Calculated properties

Compound, Symmetry, Functional, Remark, Result
YAsS, Pnma, r²SCAN+SOC, "The undoped crystal's own electrons and holes change the coefficient by 10 μV/K or more up to 10¹⁹ per cm³ at 300 K, up to 10¹⁹ at 600 K and up to 10²⁰ at 900 K, and the second set's often at heavier doping and lower temperature too. Those values, of which some even have their sign reversed, hang on the gap, and on giving electrons and holes the same relaxation time. r2SCAN usually makes a gap too narrow", Seebeck coefficient α at room temperature without doping -79 μV/K; Seebeck coefficient α at 600 K without doping -69 μV/K; Seebeck coefficient α at 900 K without doping -69 μV/K
Sb₂Se₂S, R3̄m, r²SCAN+SOC, "The undoped crystal's own electrons and holes change the coefficient by 10 μV/K or more up to 10¹⁸ per cm³ at 300 K, up to 10¹⁹ at 600 K and up to 10²⁰ at 900 K, and the second set's often at heavier doping and lower temperature too. Those values hang on the gap, and on giving electrons and holes the same relaxation time. r2SCAN usually makes a gap too narrow. HSE06 gives these bands a gap of 0.18 eV", Seebeck coefficient α at room temperature without doping -22 μV/K; Seebeck coefficient α at 900 K without doping 23 μV/K
BaAu₂SiSe₃S, P1, HSE06+SOC, -, Seebeck coefficient α at 900 K without doping -156 μV/K
AuO, C2/c, r²SCAN+SOC, "The undoped crystal's own electrons and holes change the coefficient by 10 μV/K or more up to 10²⁰ per cm³ at 300 K, up to 10²¹ at 600 K and up to 10²¹ at 900 K, and the second set's often at heavier doping and lower temperature too. Those values, of which some even have their sign reversed, hang on the overlap, and on giving electrons and holes the same relaxation time. r2SCAN can close a real gap. HSE06 gives these bands a gap of 0.08 eV", undoped Seebeck coefficient along the third-best conducting direction at room temperature -17 μV/K; undoped Seebeck coefficient along the third-best conducting direction at 600 K -31 μV/K; undoped Seebeck coefficient along the third-best conducting direction at 900 K -50 μV/K